ordered Ga0.4In0.2Al0.4N (R3m); LDA; cell volume (hexagonal axes) 281.2 Å³; number of atoms in the cell 30
NaPb2LaSnSe5 (P1); r2SCAN; cell volume (Z = 2) 577.2 Å³; volume per atom 28.86 Å³
rhombohedral CdUO4; r2SCAN; cell volume (hexagonal axes, Z = 3) 226.4 Å³
Dy3Cu3Sb4 (I-43d); HSE06; cell volume 869.6 Å³; number of formula units Z 4
Ru2Zn2B (Cmcm); r2SCAN; cell volume (Z = 12) 741.0 Å³
Hf2CuZn6 (P-3m1); r2SCAN; cell volume 138.4 Å³; number of formula units Z 1; volume per atom 15.37 Å³
ordered HfSn0.5Ge0.5O4 (Imm2); SevenNet-0 (machine-learned potential); cell volume (24 atoms) 287.5 Å³; volume per atom 11.98 Å³
MgZrZn (P4/nmm); r2SCAN; cell volume (Z = 2) 117.3 Å³
ordered RbSr0.5Ba0.5Br3 (P21/c); PBE; cell volume (20 atoms) 848.0 Å³
PtPd3CuAl3 (P4mm); PET-OMat-S (machine-learned potential); cell volume (8 atoms) 114.8 Å³; volume per atom 14.34 Å³
ordered MgCl1.5Br0.5 (Pmm2); rVV10; cell volume (6 atoms) 162.0 Å³
Sc4CSeS2 (Cmmm); HSE06; cell volume (Z = 2) 270.7 Å³; volume per atom 16.92 Å³